DFT results

With HSEsol, we obtain for K2HfCl6 [I4/m] a net moment of 0.00 μB per formula unit.
Calculations on NiCN$_2$ [P$\bar{6}$m2, hexagonal] with B3LYP yield a magnetic moment per formula unit of 0.00 μB.